DFT results

Compound & Symmetry & System & Functional & Remark & Result \\
\hline
intermetallic ScZrRuCo & F-43m & cell parameters taken from ScZrRuIr & DFT (PBEsol) & doubtful & mean Fermi velocity 3.454 10⁵ m/s \\
CsCl-type CaPd & - & - & r2SCAN+D3(BJ)-ATM & doubtful & mean Fermi velocity 7.049 10⁵ m/s \\
intermetallic Sr2Sc & I4/mmm & - & HISS & - & mean Fermi velocity 2.047 10⁵ m/s \\
aluminium antimonide & P63/mmc & - & DFT (r2SCAN) & - & mean Fermi velocity 8.549 10⁵ m/s; energy relative to the zinc blende structure 282.2 meV/atom \\
intermetallic Mg2CoAg & P4/mmm & cell parameters taken from Mg2PtAg & DFT (PBEsol) & doubtful & mean Fermi velocity 3.271 10⁵ m/s \\
L10 AuCu & P4/mmm & uniaxially strained by -0.8% along [001] & N12 & doubtful & mean Fermi velocity 9.815 10⁵ m/s \\
lutetium monosilicide & Cmcm & - & WC & doubtful & mean Fermi velocity 4.989 10⁵ m/s \\
intermetallic HgHf2Ti & P4/mmm & - & DFT (LDA) & - & mean Fermi velocity 2.960 10⁵ m/s \\
intermetallic LaYPdCu & F-43m & - & DFT (LDA) & doubtful & mean Fermi velocity 3.706 10⁵ m/s \\
indium monobismuthide & P4/nmm & under biaxial strain of -3.6% in the (100) plane & sX-LDA & doubtful & mean Fermi velocity 6.173 10⁵ m/s \\
Ba2IrAu & R3m & +2.4% biaxial strain in the (0001) plane, other dimensions held & DFT (PBEsol) & - & mean Fermi velocity 2.197 10⁵ m/s; energy relative to the unstrained cell 12.57 meV/atom; mean in-plane stress, positive in tension 2.274 GPa \\
TiWB2 (titanium tungsten boride) & Amm2 & - & DFT (r2SCAN) & doubtful & mean Fermi velocity 4.791 10⁵ m/s \\